## As2GeMg (space group I-42d, no. 122), (102) slab
r2SCAN meta-GGA results
remark: on (102), nearest to As and Ge
H2 dissociation barrier starting from the gas-phase molecule at the r2SCAN level: 0.52 eV
energy barrier for H2 dissociation from the molecularly adsorbed state (r²SCAN): 0.63 eV
transition-state energy ETS for dissociative adsorption of H2 (r²SCAN): 0.52 eV